tetragonal EuZn3In [I4mm] by HSE06 → calculated band gap 0.00 eV
FrMoBr6 [C2/c] by r2SCAN+U+rVV10 → calculated band gap 0.28 eV
tetragonal Be2SSe [P-4m2] by r²SCAN → calculated band gap 2.98 eV
orthorhombic La2Y2BiSb [Imma] by HISS → calculated band gap 0.00 eV
CsKZn2SbP [C2/m] by r²SCAN → calculated band gap 0.68 eV
trigonal Mg3Nb6O11 [P-3m1], -1.5% biaxial strain in the (0001) plane by MN12-SX → calculated band gap 1.26 eV
KNaLi2Be4P4 [C2/m] by vdW-DF-cx → calculated band gap 1.22 eV
monoclinic VPd2 [C2/m] by HSE06 → calculated band gap 0.00 eV